Simulation summary

DFT (PBEsol) predicts that MnS (manganous sulfide) (P4₂/mnm, no. 136) has a cell volume V of 157.8 Å³, a number of formula units Z of 4 and a volume per atom of 19.73 Å³. GFN1-xTB (tight binding) gives SnSi5Ge5C (Pm) a cell volume V (Z = 1) of 257.7 Å³. HISS predicts that AgCu₂AsSe₄ (Fmm2, no. 42) has a unit cell volume of 729.0 Å³, a number of formula units Z of 4 and a volume per atom of 22.78 Å³. DFT (PBEsol) predicts that PtNiSi₂ (Pmc2₁, no. 26) has a cell volume V of 106.4 Å³, a number of atoms in the cell of 8 and a volume per atom of 13.30 Å³. r2SCAN meta-GGA predicts that Ba₃Pt₅Ga₆ (P-62m, no. 189) has a cell volume V of 341.2 Å³, a number of atoms in the cell of 14 and a volume per atom of 24.37 Å³. PET-OMat-S (machine-learned potential) predicts that WRu₃ (Imm2, no. 44) has a unit-cell volume of 115.0 Å³ and a number of atoms in the cell of 8. DFT (PBEsol) predicts that CaAu₂Si₂ (I4/mmm, no. 139) has a unit cell volume of 185.2 Å³ and a number of formula units Z of 2. r2SCAN meta-GGA gives Mo3Al4B2 (C2/m) a unit-cell volume of 688.0 Å³, a number of formula units Z of 6 and a volume per atom of 12.74 Å³. DFT (PBEsol) predicts that CdS (cadmium monosulfide) (R3m, no. 160) has a unit cell volume (hexagonal axes, 30 atoms) of 744.4 Å³. HSE06+D3 gives Sb₄Te₃Se₃ (Cm, no. 8) a cell volume V (20 atoms) of 557.4 Å³. r2SCAN meta-GGA predicts that EuNbO₃ (Pm-3m, no. 221) has a volume of the unit cell of 65.55 Å³ and a number of formula units Z of 1. rev-vdW-DF2 gives WS₃ (tungsten(VI) sulfide) (P4/ncc, no. 130) a volume of the conventional unit cell of 386.9 Å³ and a number of formula units Z of 4. SevenNet-l3i5+D3(BJ) (machine-learned potential) predicts that Bi₈Se₉ (R-3m, no. 166) has a unit-cell volume (hexagonal axes) of 1474 Å³, a number of atoms in the cell of 51 and a volume per atom of 28.90 Å³. r2SCAN meta-GGA predicts that La₂C (R-3m, no. 166) has a conventional cell volume (hexagonal axes) of 254.0 Å³ and a number of formula units Z of 3. DFT (PBEsol) predicts that CsKMoOF5 (Imm2) has a cell volume V of 350.5 Å³ and a number of formula units Z of 2. r2SCAN meta-GGA predicts that Ta₂ZnGa₅ (P-4m2, no. 115) has a volume of the unit cell of 123.8 Å³, a number of atoms in the cell of 8 and a volume per atom of 15.48 Å³. r²SCAN+U gives U₂Pu₃O₁₀ (C2/m, no. 12) a cell volume V of 400.8 Å³ and a number of formula units Z of 2. r2SCAN meta-GGA predicts that K₄SnPbSe₂Te₂ (Pm, no. 6) has a cell volume V (Z = 1) of 404.5 Å³ and a volume per atom of 40.45 Å³. DFT (PBE) gives Ag₃Ni (Pm-3m, no. 221) a conventional cell volume (Z = 1) of 63.99 Å³. DFT (PBEsol) gives Hg2Be4Se3Te3 (P3m1) a unit-cell volume of 278.7 Å³ and a number of formula units Z of 1. MACE-MPA-0 (machine-learned potential) gives VNb₃ (P4/mmm, no. 123) a cell volume V of 68.31 Å³ and a number of atoms in the cell of 4. PET-OMAD-S (machine-learned potential) gives VS (Pnma) a unit-cell volume of 103.3 Å³ and a number of atoms in the cell of 8. r²SCAN+rVV10 gives Pb₃O₄ (trilead tetraoxide) (P2₁/c, no. 14) a unit-cell volume (14 atoms) of 256.1 Å³ and a volume per atom of 18.30 Å³. rev-vdW-DF2 predicts that PbZnS₂ (P-6m2, no. 187) has a volume of the unit cell (Z = 2) of 220.7 Å³. r2SCAN meta-GGA gives Sc₃Ni₃Al (Cmcm, no. 63) a conventional cell volume of 452.8 Å³, a number of formula units Z of 4 and a volume per atom of 16.17 Å³. r²SCAN+rVV10 gives Ru₅Ir (P-62m, no. 189) a volume of the unit cell of 80.94 Å³ and a number of atoms in the cell of 6. r²SCAN+U predicts that RbCeCu2F8 (I422) has a unit cell volume of 365.8 Å³ and a number of formula units Z of 2. MACE-MPA-0 (machine-learned potential) predicts that K₃RbSeS₄ (R3m, no. 160) has a unit cell volume (hexagonal axes) of 890.6 Å³ and a number of atoms in the cell of 27. r2SCAN meta-GGA predicts that Gd(TeO₃)F (P2₁/m, no. 11) has a unit cell volume (12 atoms) of 220.2 Å³ and a volume per atom of 18.35 Å³. DFT (PBEsol) gives HfTiSi₂ (Pmc2₁, no. 26) a unit cell volume (8 atoms) of 126.2 Å³. r2SCAN meta-GGA predicts that Ta4MoC4 (P3m1) has a unit cell volume of 106.3 Å³, a number of atoms in the cell of 9 and a volume per atom of 11.81 Å³. MS2 gives LiO₄Cl (I-42m, no. 121) a unit-cell volume (Z = 2) of 141.8 Å³.